crystal	space group	functional	formation energy relative to the convex hull [meV atom⁻¹]	cohesive energy per atom [eV/atom]	density of states at the Fermi level [per eV per atom]	γ_band [mJ/(mol K²)]	crystallographic density Dx [g/cm³]
LaCuAl2Si	I4mm	r2SCAN	1	4.51	0.28	3.30	5.07